DFT results

compound & symmetry & system & functional & remark & result \\
\hline
monoclinic NiN$_{4}$H$_{6}$O$_{4}$ & C2/m & at p = 4 GPa & rev-vdW-DF2 & doubtful & reciprocal of the direction-averaged inverse hole effective mass 7.599 m_0 \\
B2 BaSe & - & - & DFT (LDA) & - & reciprocal of the direction-averaged inverse hole effective mass 0.297 m_0 \\
monoclinic cadmium mercury zinc selenide (Cd$_{3}$HgZn$_{2}$Se$_{6}$) & Cm & - & DFT-PBEsol & doubtful: the gap is so narrow that the bands may be inverted & reciprocal of the direction-averaged inverse hole effective mass 0.078 m_0 \\
hexagonal Sr-Li-Bi compound SrLiBi & P$\bar{6}$m2 & - & rMS-RPBEl & doubtful: the gap is so narrow that the bands may be inverted & reciprocal of the direction-averaged inverse hole effective mass 0.343 m_0 \\
triclinic C$_{11}$H$_{20}$N$_{2}$O$_{3}$ & P1 & - & HSE06+D3(BJ) & doubtful & reciprocal of the direction-averaged inverse hole effective mass 3.962 m_0 \\
SrCaNI & P-3m1 & - & r²SCAN+SOC & doubtful & reciprocal of the direction-averaged inverse hole effective mass 4.609 m_0 \\
rhombohedral CO$_{14}$ & R$\bar{3}$m & - & r²SCAN+D3(BJ) & doubtful & reciprocal of the direction-averaged inverse hole effective mass 7.713 m_0 \\
rhombohedral cadmium tin oxide (CdSnO$_{3}$) & R32 & - & PBEsol+D3(BJ) & doubtful: the gap is so narrow that the bands may be inverted & reciprocal of the direction-averaged inverse hole effective mass 1.581 m_0 \\
GaAl4Sb5 & I-4m2 & - & mTASK & - & reciprocal of the direction-averaged inverse hole effective mass 0.204 m_0 \\
CaSeF & C2/m & - & AM05 & - & reciprocal of the direction-averaged inverse hole effective mass 2.606 m_0 \\
rhombohedral CdCN$_{2}$ & R$\bar{3}$m & biaxial ε$_{∥}$ = -2.4%, (0001) plane & GLLB-SC & doubtful & reciprocal of the direction-averaged inverse hole effective mass 1.493 m_0 \\
monoclinic Ca$_{3}$NF$_{3}$ & P2$_{1}$/m & - & MS1 & doubtful & reciprocal of the direction-averaged inverse hole effective mass 1.938 m_0 \\
Na2LiInI4 & I4/mmm & - & SCAN & - & reciprocal of the direction-averaged inverse hole effective mass 0.245 m_0 \\
triclinic C$_{34}$H$_{20}$F$_{4}$O$_{2}$ & P$\bar{1}$ & - & mBEEF & doubtful & reciprocal of the direction-averaged inverse hole effective mass 2.068 m_0 \\
MgAlInHfO6 & R3 & - & hybrid DFT (HSE06) & doubtful & reciprocal of the direction-averaged inverse hole effective mass 3.425 m_0 \\
monoclinic Fr$_{2}$K$_{3}$I$_{2}$Br$_{3}$ & C2/m & - & DFT-PBEsol & - & reciprocal of the direction-averaged inverse hole effective mass 1.400 m_0; Hill-averaged shear modulus G$_{H}$ 5.34 GPa; VRH-averaged elastic modulus E 13.83 GPa; ν$_{H}$ 0.295; polycrystalline P-wave velocity 2.158 km s⁻¹ \\
monoclinic CaFeOSe & P2$_{1}$ & - & DFT-PBEsol & doubtful & reciprocal of the direction-averaged inverse hole effective mass 3.568 m_0 \\
monoclinic cesium beryllium chloride (CsBe$_{2}$Cl$_{5}$) & C2 & - & hybrid DFT (HSE06) & doubtful & reciprocal of the direction-averaged inverse hole effective mass 2.321 m_0 \\
Sb₂OSSe & C2/m & - & DFT (LDA) & - & reciprocal of the direction-averaged inverse hole effective mass 0.761 m_0 \\
cubic Li$_{3}$SeH & Pm$\bar{3}$m & - & DFT-PBEsol & - & reciprocal of the direction-averaged inverse hole effective mass 0.439 m_0 \\
monoclinic cesium potassium cobalt selenide (Cs$_{2}$KCo$_{3}$Se$_{6}$) & C2/m & - & mBJ & - & reciprocal of the direction-averaged inverse hole effective mass 0.635 m_0 \\
orthorhombic ScOBr & Pmmn & 2D form, 3-layer & r²SCAN+D3(BJ)-ATM & - & reciprocal of the direction-averaged inverse hole effective mass 1.136 m_0 \\
monoclinic silver cadmium scandium selenide (AgCdScSe$_{3}$) & Cm & - & DFT (r2SCAN) & doubtful & reciprocal of the direction-averaged inverse hole effective mass 0.662 m_0 \\
MgAl2Se4 & R-3m & - & r²SCAN+rVV10 & - & reciprocal of the direction-averaged inverse hole effective mass 0.781 m_0 \\